DFT results

tetragonal Nb$_{5}$Ge$_{3}$, isolated Sn solute atom
functional: DFT (r2SCAN)
remark: it replaces Ge
heat of solution at saturation: 0.28 eV
change of volume: 6.9 Å³ per solute atom

Ca2PF in Pmmn
functional: DFT (r2SCAN)
formation energy: -2.41 eV per atom

CuMo2SbO8 in C2/c
functional: DFT (r2SCAN)
mean Bader basin volume (Cu): 9.8 Å³
mean Bader basin volume (Mo): 9.1 Å³
mean Bader basin volume (Sb): 18.3 Å³
mean Bader basin volume (O): 12.5 Å³

LaPdIn$_{2}$ in No. 225
functional: hybrid DFT (HSE06)
remark: doubtful: it includes the strain energy of another functional's geometry
energy of mixing from PdIn and LaIn in the Pm-3m structure: 91.81 meV/atom